Calculated properties

* (110) Ga₂PbTe₄ surface in I422: r2SCAN+rVV10 surface energy γ 0.30 J m-2
* KCu2VCl8 in P-1: r2SCAN+rVV10 antiferromagnetic ordering temperature 77 K, T_MFA 235 K, Θ_CW -10 K, width of the magnon spectrum 479 meV, maximum magnon propagation speed 32 km/s, lowest magnon velocity 19 km/s